r²SCAN predicts that intermetallic BaMgAu2Zn (space group I-4m2) has an E_hull of 21 meV per atom, a cohesive energy E_c of 3.01 eV/atom, an electronic DOS g(E_F) of 0.40 per eV per atom, a Sommerfeld parameter γ from the bare DOS at E_F of 4.70 mJ/(mol K²), a D_calc of 8.63 g/cm^3 and a formation energy E_f calculated with spin–orbit coupling (SOC) of -0.610 eV/atom. r²SCAN predicts that lanthanum yttrium platinum silicide (LaYPt2Si2) (space group P-3m1) has an E_hull of 32 meV per atom, a cohesive energy E_c of 6.03 eV/atom, an electronic DOS g(E_F) of 0.70 per eV per atom, a Sommerfeld parameter γ from the bare DOS at E_F of 9.84 mJ/(mol K²), a D_calc of 8.81 g/cm^3 and a formation energy E_f calculated with spin–orbit coupling (SOC) of -1.230 eV/atom. r²SCAN predicts that yttrium ruthenium germanide (YRuGe2) (space group Immm) has an E_hull of 58 meV per atom, a cohesive energy E_c of 5.21 eV/atom, an electronic DOS g(E_F) of 0.57 per eV per atom, a Sommerfeld parameter γ from the bare DOS at E_F of 5.40 mJ/(mol K²) and a D_calc of 7.36 g/cm^3. r²SCAN gives Y8NiSe4S3 (space group R-3m) an E_hull of 4 meV per atom, a cohesive energy E_c of 5.48 eV/atom, an electronic DOS g(E_F) of 0.33 per eV per atom, a Sommerfeld parameter γ from the bare DOS at E_F of 12.3 mJ/(mol K²) and a D_calc of 5.36 g/cm^3. r²SCAN gives platinum nickel germanide (Pt2NiGe) (space group P4/mmm) an E_hull of 61 meV per atom, a cohesive energy E_c of 5.24 eV/atom, an electronic DOS g(E_F) of 0.25 per eV per atom, a Sommerfeld parameter γ from the bare DOS at E_F of 2.40 mJ/(mol K²), a D_calc of 15.61 g/cm^3 and a formation energy E_f calculated with spin–orbit coupling (SOC) of -0.250 eV/atom. r²SCAN gives La2TiCuAs2O2 (space group P-4m2) an E_hull of 21 meV per atom, a cohesive energy E_c of 5.67 eV/atom, an electronic DOS g(E_F) of 0.22 per eV per atom, a Sommerfeld parameter γ from the bare DOS at E_F of 4.24 mJ/(mol K²) and a D_calc of 6.26 g/cm^3. r²SCAN predicts that intermetallic Pd5Pt2 (space group C2/m) has an E_hull of 8 meV per atom, a cohesive energy E_c of 4.57 eV/atom, an electronic DOS g(E_F) of 1.41 per eV per atom, a Sommerfeld parameter γ from the bare DOS at E_F of 23.24 mJ/(mol K²), a D_calc of 14.54 g/cm^3 and a formation energy E_f calculated with spin–orbit coupling (SOC) of -0.027 eV/atom. r²SCAN+U+rVV10 gives thallium vanadium chloride (Tl5V3Cl12) (space group P-62m) an E_hull of 15 meV per atom, an electronic DOS g(E_F) of 0.24 per eV per atom, a Sommerfeld parameter γ from the bare DOS at E_F of 11.4 mJ/(mol K²), a D_calc of 5.01 g/cm^3 and a formation energy E_f calculated with spin–orbit coupling (SOC) of -1.330 eV/atom.